| Formula | Symmetry | Case | Theory | Result |
|---|---|---|---|---|
| barium aluminum antimonide (Ba₃Al₂Sb₄) | Pnma | - | r2SCAN+rVV10 | electron effective mass m* 1.00 m0 |
| C14 ZrOs₂ | - | Zr(3d) photoemission peak, reference: zirconium, in space group 194 | r2SCAN | Fermi-level-referenced binding energy (BE) 179.21 eV; XPS chemical shift 0.41 eV; initial-state contribution to the binding energy shift 0.25 eV; relaxation contribution to the binding energy shift 0.16 eV |